Computed values

| Compound | Symmetry | Functional | Specific surface energy [J m⁻²] |
|---|---|---|---|
| ReRh2Pt2(001) surface | I4/mmm, #139 | r2SCAN | 1.92 |
| C4S2F12(10-1) surface | P2_1/c, #14 | r2SCAN+D4 | 0.09 |
| Ba3ZnO4(101) surface | Pnma, #62 | r2SCAN+rVV10 | 0.84 |
| Sr3Nb2O8(01-15) surface | R-3, #148 | r2SCAN+rVV10 | 0.79 |